formula  space group  theory  result
Ba5Bi2O10  Cc  r2SCAN  vibrational entropy at 50 K 73 J/(mol K); vibrational entropy at 100 K 187 J/(mol K); vibrational entropy at 200 K 374 J/(mol K); vibrational entropy at 298 K 512 J/(mol K); vibrational entropy at 600 K 784 J/(mol K); vibrational entropy at 1000 K 994 J/(mol K)
ZrTi₄Zn  P4/mmm  r2SCAN  E above hull 68 meV per atom; cohesive energy per atom 4.36 eV atom⁻¹; DOS at the Fermi level 1.09 per eV per atom; unrenormalised electronic heat capacity coefficient 15.48 mJ/(mol K²); calculated density 5.44 g/cm^3
Co₅NiCu  I4mm  PBEsol+DMFT  Sommerfeld constant 98.84 mJ/(mol K²)
La₂Ni₃CuGa₄  P-4m2  r2SCAN  E above hull 20 meV per atom; cohesive energy per atom 4.24 eV atom⁻¹; DOS at the Fermi level 0.73 per eV per atom; unrenormalised electronic heat capacity coefficient 17.2 mJ/(mol K²); calculated density 7.52 g/cm^3